{"compound": "ScAl2CNO", "space_group": "R-3m, No. 166", "system": "-3% axial strain in the [11-20] direction", "method": "PBEsol", "remark": "without LO-TO splitting", "maximum zone-center phonon frequency (no LO-TO splitting) [cm^-1]": 720}